* Rb2PdC2 (P-3m1, trigonal): r2SCAN vibrational Helmholtz free energy at 50 K 53 meV/atom, vibrational Helmholtz free energy at 100 K 47 meV/atom, vibrational Helmholtz free energy at 200 K 23 meV/atom, vibrational Helmholtz free energy at 298 K -11 meV/atom, vibrational Helmholtz free energy at 600 K -152 meV/atom, vibrational Helmholtz free energy at 1000 K -395 meV/atom
* BaAu4Ga (C2/m, monoclinic): r2SCAN plasma frequency 3.86 eV, rms electron group velocity at EF 6.12 ×10⁵ m/s, resistivity–mean free path product (ρλ) 22.0 ×10⁻¹⁶ Ω m², minimum plasma frequency 3.62 eV, largest intraband plasma frequency 4.22 eV, ρ × λ (best axis) 18.9 ×10⁻¹⁶ Ω m²
* Ag2HgI4 (P-42m, tetragonal), Li(Hg) center: DD-RSH-CAM (remark: further charges may be stable) acceptor ionization energy (0/-) 0.24 eV, acceptor level (0/-) below Ec 2.61 eV
* Y3Ga4 (Cmcm, orthorhombic): r2SCAN plasma frequency 2.58 eV, rms electron group velocity at EF 3.39 ×10⁵ m/s, resistivity–mean free path product (ρλ) 27.3 ×10⁻¹⁶ Ω m², minimum plasma frequency 1.81 eV, largest intraband plasma frequency 3.32 eV, ρ × λ (best axis) 18.1 ×10⁻¹⁶ Ω m²
* HfIrCu (Cmcm): WC mean density of states in a window of roughly ±0.2 eV centred on EF 0.574 states/eV per atom
* Rb6OBr4 (R-3c, rhombohedral), mobile holes (h⁺): HSE06 with spin–orbit coupling (remark: The holes are so heavy that they may hop rather than move in bands, which the calculation assumes) thermoelectric power (TEP) at 300 K with doping of 1e+18 per cubic centimetre 787 μV/K, thermoelectric power (TEP) at 300 K with doping of 1e+19 per cubic centimetre 589 μV/K, thermoelectric power (TEP) at 300 K with doping of 1e+20 per cubic centimetre 390 μV/K, thermoelectric power (TEP) at 300 K with doping of 1e+21 per cubic centimetre 192 μV/K
* NiAs-type ScTe, +0.75% shear strain between [1-100] and [11-20]: r2SCAN (remark: doubtful) avg. Fermi velocity vF 2.986 10⁵ m/s
* InGa2AlSb4 (P3m1, trigonal): LDA B0 52 GPa
* NiScAlO4 (Imma, orthorhombic): r2SCAN+U and HSE06 highest polar longitudinal optical phonon frequency 809 cm-1
* MnCoZn (I4mm): r2SCAN unscreened Drude plasma frequency ħω_p 5.43 eV, lowest plasmon energy 14.45 eV, αs (opaque sample) 46 %, visible transmittance T_vis at a film thickness of 10 nm 25 %, spectral width of the indefinite-permittivity range 0.00 eV, absorptive part ε2 of the interband dielectric function averaged from 800 to 2500 nm 12
* La3Al4Sn2 (P-62m, hexagonal): r2SCAN L* value 82, a* (CIELAB colour) 0.00, b* 0.00, C* value in CIELAB color space 1
* MgZnIn2 (R-3m): LDA (remark: doubtful) avg. Fermi velocity vF 11.01 10⁵ m/s
* Cu3Al2CrO6 (C2/m, monoclinic): r2SCAN+U calculated energy gap 2.58 eV
* HfZr3Pd2 (P4mm): WC (remark: doubtful: it includes the strain energy of another functional's geometry) heat of formation -0.51 eV atom⁻¹
* YbCoGa5 (P4/mmm, tetragonal): r2SCAN B0 92 GPa
* delafossite CuScO2 (R-3m, rhombohedral), C(O) center: r2SCAN with HSE06 band edges double acceptor level (-/2-) above Ev 2.29 eV, double acceptor level (-/2-) below Ec 1.31 eV